DFT results

[DFT (r2SCAN)] Ta2WAl (space group P4/mmm): ΔE_f = -0.2 eV per atom
[r²SCAN+U] barium strontium molybdenum oxide BaSr₄Mo₅O₁₅ (space group P4/mmm): ΔE_f = -2.6 eV per atom